DFT results

HSE06 with spin–orbit coupling run on Li6 Nb2 O7 (space group P1̄), electrons finished: peak thermoelectric power factor per relaxation time at 300 K = 4.2 ×10¹⁰ W/(m K² s), peak thermoelectric power factor per relaxation time at 600 K = 12 ×10¹⁰ W/(m K² s), peak thermoelectric power factor per relaxation time at 900 K = 21 ×10¹⁰ W/(m K² s)
HSE06 run on Na5 O5 Pu1 (space group C2/m) finished: calculated smallest direct gap = 3.19 eV
r²SCAN run on BaAl(BO3)F2 (space group P-62c) finished: magnetic moment = 0.00 Bohr magnetons per atom
r²SCAN run on KCoTaS3 (space group P21/m) finished: D(EF) = 0.16 per eV per atom